First-principles data

Ti<sub>Bi</sub> (site 2 of 3) in Bi<sub>2</sub>S<sub>3</sub> in P-1 (1 in every 12 substituted) was studied in hybrid DFT (HSE06) (remark: doubtful), where its theoretical width of the largest electronic gap close to E<sub>F</sub> equals 1.257 eV. In experiments on undoped Bi2S3 (orthorhombic, Pnma), the band gap is 1.3 eV.
Within DFT (r2SCAN), NaSrBO<sub>3</sub> in P2<sub>1</sub>/c is found to have an isochoric specific heat capacity (298 K) of 0.630 J g⁻¹ K⁻¹.
Within r2SCAN+U, BaMn<sub>2</sub>V<sub>2</sub>O<sub>8</sub> in I4<sub>1</sub>/acd (evaluated at temperature T = 300 K) is found to have an a-axis lattice thermal conductivity of a single 100 nm grain of 1.4 W m-1 K-1, a b-axis lattice thermal conductivity of a single 100 nm grain of 1.4 W m-1 K-1 and an intragrain lattice thermal conductivity along c for a grain size of 100 nm of 2.2 W m-1 K-1.
ZrAuAl in F-43m was studied in DFT (r2SCAN), where its ΔH<sub>f</sub> equals -0.66 eV atom⁻¹.
Ca3Ag2Zn2Sb4 in P-3m1 was studied in r2SCAN+rVV10, where its ε<sub>2</sub>^inter(0.5 eV) equals 3.0, its ε<sub>2</sub>^inter(0.75 eV) equals 1.1, its ε<sub>2</sub>^inter(1 eV) equals 0.85, its ε<sub>2</sub>^inter(1.25 eV) equals 0.52, its ε<sub>2</sub>^inter(1.5 eV) equals 1.5 and its ε<sub>2</sub>^inter(2 eV) equals 7.0.
Within hybrid DFT (HSE06), AgCrTe<sub>2</sub> in R3m is found to have an effective mass of electrons of 0.91 m_0.
CsRbRu<sub>2</sub>S<sub>4</sub> in Cm was studied in r2SCAN+rVV10, where its effective mass of electrons equals 3.60 m_0.
BaBi<sub>2</sub>O<sub>6</sub> in P-31m was studied in DFT (r2SCAN), where its bandgap pressure coefficient α<sub>P</sub> equals 32.0 meV/GPa, its theoretical hydrostatic deformation potential of the gap (dE_g/dlnV) equals -2.24 eV, its theoretical volume deformation potential of the minimum direct band gap equals -1.86 eV and its bulk modulus B equals 70.1 GPa.
Within r2SCAN+U shifted to the HSE06 gap, MgNiO<sub>3</sub> in R-3 is found to have a refractive index perpendicular to the c axis at 589 nm of 2.93 and a refractive index along the c axis at 589 nm of 2.71.
Within DFT (r2SCAN), NiHf<sub>11</sub>O<sub>24</sub> in P2 is found to have a ρ<sub>calc</sub> of 9.33 g/cm^3, an energy relative to competing phases of 64 meV per atom and a cohesive energy of 7.46 eV atom⁻¹.
Within DFT (r2SCAN), Cu<sub>3</sub>Co<sub>3</sub>Se<sub>8</sub> in R-3m is found to have an ε<sub>2</sub>^inter(0.5 eV) of 34, an ε<sub>2</sub>^inter(0.75 eV) of 30, an ε<sub>2</sub>^inter(1 eV) of 15, an ε<sub>2</sub>^inter(1.25 eV) of 14, an ε<sub>2</sub>^inter(1.5 eV) of 19 and an ε<sub>2</sub>^inter(2 eV) of 16.
Within DFT (r2SCAN), CdTe(001) covered by IrGa is found to have an interfacial energy γ of 0.60 J/m².